Computed values

Crystal  Symmetry  System  Method  Remark  Result
tetragonal BaMn2AsP  I4mm, No. 107  -  r2SCAN  without LO-TO splitting  highest Γ-point phonon frequency 290 cm-1
Ba4IrAuBr2  P2/m  -  r2SCAN+rVV10  -  ε1 at 633 nm 5.6; imaginary relative permittivity (2nk) at 633 nm 3.8
Ba2Fe2Ti4O13  C2/m  at 300 K  r2SCAN+U  -  single-grain lattice thermal conductivity κl (a axis, 100 nm grain) 2.0 W/mK; b-axis κph within one 100 nm crystallite 4.0 W/mK; lattice contribution to the thermal conductivity along c within one grain of size 100 nm 2.6 W/mK
hexagonal ZnMoN2  P6_3mc, No. 186  -  HSE06  -  HSE06 minimum same-k energy spacing from the lowest conduction band to the next near the conduction band minimum (up to 5 eV) 1.04 eV